With r2SCAN+U, we obtain for tetragonal MgMn6SiO12 [I41/acd, no. 142] an E above hull of 0.0 meV per atom and a mass per unit volume of 4.60 g/cc. With HSE06, we obtain for tetragonal Al2TeSe2 [I41md, no. 109] a computed smallest valence-to-conduction band separation at the same k-point of 3.39 eV.